Computed values

ZnSe2O5 (Pbcn, No. 60), valence-band holes; HSE06 + spin-orbit coupling; Seebeck coefficient α for a doping density of 1e+18/cm³ at room temperature 546 μV/K; Seebeck coefficient α for a doping density of 1e+19/cm³ at room temperature 349 μV/K; Seebeck coefficient α for a doping density of 1e+20/cm³ at room temperature 165 μV/K; Seebeck coefficient α for a doping density of 1e+21/cm³ at room temperature 47 μV/K
Mg2Sn2AsP3 (C2), holes; HSE06 + spin-orbit coupling; Seebeck coefficient α for a doping density of 1e+18/cm³ at room temperature 468 μV/K; Seebeck coefficient α for a doping density of 1e+19/cm³ at room temperature 284 μV/K; Seebeck coefficient α for a doping density of 1e+20/cm³ at room temperature 146 μV/K; Seebeck coefficient α for a doping density of 1e+21/cm³ at room temperature 60 μV/K
BaAuSe3 (P2_1/m, No. 11), electrons in the conduction band; HSE06 + spin-orbit coupling; Seebeck coefficient α for a doping density of 1e+18/cm³ at room temperature -3 μV/K; Seebeck coefficient α for a doping density of 1e+19/cm³ at room temperature -3 μV/K; Seebeck coefficient α for a doping density of 1e+20/cm³ at room temperature -1 μV/K; Seebeck coefficient α for a doping density of 1e+21/cm³ at room temperature 3 μV/K
BaSn2S5 (Pccn, No. 56), valence-band holes; r²SCAN + spin-orbit coupling; Seebeck coefficient α for a doping density of 1e+18/cm³ at room temperature 684 μV/K; Seebeck coefficient α for a doping density of 1e+19/cm³ at room temperature 486 μV/K; Seebeck coefficient α for a doping density of 1e+20/cm³ at room temperature 294 μV/K; Seebeck coefficient α for a doping density of 1e+21/cm³ at room temperature 121 μV/K
Sn3TeS8 (R-3m, No. 166), valence-band holes; r²SCAN + spin-orbit coupling (remark: The undoped crystal's own electrons and holes change the coefficient by 10 μV/K or more up to 10¹⁹ per cm³ at 600 K and up to 10¹⁹ at 900 K, and the second set's often at heavier doping and lower temperature too. Those values, of which some even have their sign reversed, hang on the gap, and on giving electrons and holes the same relaxation time. r2SCAN usually makes a gap too narrow. HSE06 gives these bands a gap of 0.96 eV); Seebeck coefficient α for a doping density of 1e+18/cm³ at room temperature 642 μV/K; Seebeck coefficient α for a doping density of 1e+19/cm³ at room temperature 444 μV/K; Seebeck coefficient α for a doping density of 1e+20/cm³ at room temperature 247 μV/K; Seebeck coefficient α for a doping density of 1e+21/cm³ at room temperature 68 μV/K
cubic pyrochlore Ca2Nb2O7, valence-band holes; HSE06 + spin-orbit coupling; Seebeck coefficient α for a doping density of 1e+18/cm³ at room temperature 691 μV/K; Seebeck coefficient α for a doping density of 1e+19/cm³ at room temperature 493 μV/K; Seebeck coefficient α for a doping density of 1e+20/cm³ at room temperature 299 μV/K; Seebeck coefficient α for a doping density of 1e+21/cm³ at room temperature 129 μV/K
TbIr3B2 (P6/mmm, No. 191), valence-band holes; HSE; Seebeck coefficient α for a doping density of 1e+18/cm³ at room temperature -5 μV/K; Seebeck coefficient α for a doping density of 1e+19/cm³ at room temperature -5 μV/K; Seebeck coefficient α for a doping density of 1e+20/cm³ at room temperature -5 μV/K; Seebeck coefficient α for a doping density of 1e+21/cm³ at room temperature -4 μV/K
Y2Mo4O15 (P2_1/c, No. 14), valence-band holes; r²SCAN + spin-orbit coupling (remark: The holes are so heavy that they may hop rather than move in bands, which the calculation assumes); Seebeck coefficient α for a doping density of 1e+18/cm³ at room temperature 742 μV/K; Seebeck coefficient α for a doping density of 1e+19/cm³ at room temperature 544 μV/K; Seebeck coefficient α for a doping density of 1e+20/cm³ at room temperature 346 μV/K; Seebeck coefficient α for a doping density of 1e+21/cm³ at room temperature 148 μV/K
NaAl(CO3)(OH)2 (Imma, No. 74), electrons in the conduction band; r²SCAN + spin-orbit coupling; Seebeck coefficient α for a doping density of 1e+18/cm³ at room temperature -420 μV/K; Seebeck coefficient α for a doping density of 1e+19/cm³ at room temperature -228 μV/K; Seebeck coefficient α for a doping density of 1e+20/cm³ at room temperature -81 μV/K; Seebeck coefficient α for a doping density of 1e+21/cm³ at room temperature -37 μV/K
Ba3In2O5Cl2 (I4/mmm), holes; HSE06 + spin-orbit coupling; Seebeck coefficient α for a doping density of 1e+18/cm³ at room temperature 553 μV/K; Seebeck coefficient α for a doping density of 1e+19/cm³ at room temperature 355 μV/K; Seebeck coefficient α for a doping density of 1e+20/cm³ at room temperature 159 μV/K; Seebeck coefficient α for a doping density of 1e+21/cm³ at room temperature 23 μV/K
CsBeF3 (Pnma, No. 62), electrons in the conduction band; r²SCAN + spin-orbit coupling; Seebeck coefficient α for a doping density of 1e+18/cm³ at room temperature -410 μV/K; Seebeck coefficient α for a doping density of 1e+19/cm³ at room temperature -219 μV/K; Seebeck coefficient α for a doping density of 1e+20/cm³ at room temperature -72 μV/K
SrCaYBiO6 (P-1, No. 2), electrons in the conduction band; HSE06 + spin-orbit coupling; Seebeck coefficient α for a doping density of 1e+18/cm³ at room temperature -462 μV/K; Seebeck coefficient α for a doping density of 1e+19/cm³ at room temperature -272 μV/K; Seebeck coefficient α for a doping density of 1e+20/cm³ at room temperature -127 μV/K; Seebeck coefficient α for a doping density of 1e+21/cm³ at room temperature -53 μV/K
CdCl2-type CdBr2, valence-band holes; r²SCAN + spin-orbit coupling; Seebeck coefficient α for a doping density of 1e+18/cm³ at room temperature 738 μV/K; Seebeck coefficient α for a doping density of 1e+19/cm³ at room temperature 540 μV/K; Seebeck coefficient α for a doping density of 1e+20/cm³ at room temperature 346 μV/K; Seebeck coefficient α for a doping density of 1e+21/cm³ at room temperature 169 μV/K
MgZn2O3 (P-3m1), electrons; r²SCAN + spin-orbit coupling; Seebeck coefficient α for a doping density of 1e+18/cm³ at room temperature -327 μV/K; Seebeck coefficient α for a doping density of 1e+19/cm³ at room temperature -147 μV/K; Seebeck coefficient α for a doping density of 1e+20/cm³ at room temperature -39 μV/K
SiO2 (Cmc21), electrons; r²SCAN + spin-orbit coupling; Seebeck coefficient α for a doping density of 1e+18/cm³ at room temperature -428 μV/K; Seebeck coefficient α for a doping density of 1e+19/cm³ at room temperature -235 μV/K; Seebeck coefficient α for a doping density of 1e+20/cm³ at room temperature -81 μV/K
Zr6O11 (Pmm2, No. 25), electrons in the conduction band; HSE06 + spin-orbit coupling; Seebeck coefficient α for a doping density of 1e+18/cm³ at room temperature -590 μV/K; Seebeck coefficient α for a doping density of 1e+19/cm³ at room temperature -392 μV/K; Seebeck coefficient α for a doping density of 1e+20/cm³ at room temperature -199 μV/K; Seebeck coefficient α for a doping density of 1e+21/cm³ at room temperature -41 μV/K